{"formula": "orthorhombic ScTa5", "sg": "Cmmm", "xc": "PET-OMAD-S (machine-learned potential)", "cell volume (12 atoms) [Å³]": 217.5}
{"formula": "Ge3S2Te4", "sg": "P3m1", "xc": "rev-vdW-DF2", "cell volume [Å³]": 222.8, "number of atoms in the cell": 9}
{"formula": "orthorhombic Al3GaAsSb3", "sg": "Pmm2", "xc": "DFT (PBEsol)", "cell volume [Å³]": 219.3, "number of formula units Z": 1}
{"formula": "tetragonal CaAu2InS4", "sg": "I-42m", "xc": "r2SCAN+D3(BJ)", "cell volume [Å³]": 341.7, "number of atoms in the cell": 16}
{"formula": "monoclinic Al2SiO5", "sg": "C2/c", "xc": "HSE06 hybrid DFT", "cell volume (32 atoms) [Å³]": 268.5}
{"formula": "Ca5Au4Mg", "sg": "P4/mmm", "xc": "r2SCAN meta-GGA", "cell volume (10 atoms) [Å³]": 250.3}
{"formula": "orthorhombic Ti2SiGe", "sg": "Amm2", "xc": "PET-OMAD-S (machine-learned potential)", "cell volume (8 atoms) [Å³]": 120.5}
{"formula": "tetragonal LaB4 (lanthanum tetraboride)", "sg": "P4/mbm", "xc": "MS2", "cell volume [Å³]": 219.8, "number of atoms in the cell": 20}
{"formula": "BaYGa2", "sg": "Pmmn", "xc": "DFT (PBE)", "cell volume [Å³]": 244.4, "number of formula units Z": 2}
{"formula": "Ni2GeO4", "sg": "Fd-3m", "xc": "DFT (PBE)", "cell volume [Å³]": 575.0, "number of formula units Z": 8}
{"formula": "AgBr", "sg": "P-3m1", "xc": "vdW-DF-cx", "cell volume [Å³]": 107.7, "number of atoms in the cell": 4}
{"formula": "trigonal SrTiV2O8", "sg": "P-3m1", "xc": "r2SCAN meta-GGA", "cell volume (12 atoms) [Å³]": 175.8}
{"formula": "Na3NbO8", "sg": "I-42m", "xc": "DFT (PBEsol)", "cell volume [Å³]": 296.8, "number of formula units Z": 2, "volume per atom [Å³]": 12.37}
{"formula": "GdPd3P", "sg": "P4/nmm", "xc": "PBE+U", "cell volume [Å³]": 179.1, "number of atoms in the cell": 10}
{"formula": "orthorhombic HgCdSBr", "sg": "Cmmm", "xc": "RPBE", "cell volume [Å³]": 1607, "number of atoms in the cell": 32}
{"formula": "cubic V4C", "sg": "Pm-3m", "xc": "DFT (PBEsol)", "cell volume (Z = 1) [Å³]": 60.51, "volume per atom [Å³]": 12.10}
{"formula": "monoclinic Ba2Sn2S5", "sg": "C2/m", "xc": "r2SCAN+rVV10", "cell volume [Å³]": 507.2, "number of atoms in the cell": 18}
{"formula": "orthorhombic Y4AgInO", "sg": "Cmcm", "xc": "r2SCAN meta-GGA", "cell volume (28 atoms) [Å³]": 676.8}
{"formula": "tetragonal Fe2PtPdSiGe", "sg": "P4mm", "xc": "DFT (PBEsol)", "cell volume [Å³]": 79.13, "number of atoms in the cell": 6}
{"formula": "tetragonal ReAlGe", "sg": "P4/nmm", "xc": "r2SCAN meta-GGA", "cell volume (Z = 2) [Å³]": 85.92}
{"formula": "Ge15RuTe8Se8", "sg": "P1", "xc": "r2SCAN meta-GGA", "cell volume [Å³]": 808.3, "number of atoms in the cell": 32, "volume per atom [Å³]": 25.26}
{"formula": "tetragonal FeNi3Al4", "sg": "P4/mmm", "xc": "SCAN+rVV10", "cell volume [Å³]": 91.71, "number of formula units Z": 1}
{"formula": "Y2In3N5", "sg": "P63/mmc", "xc": "r2SCAN meta-GGA", "cell volume (20 atoms) [Å³]": 270.0}
{"formula": "NaSr2UF8", "sg": "I4/mmm", "xc": "r2SCAN+U", "cell volume (24 atoms) [Å³]": 376.6}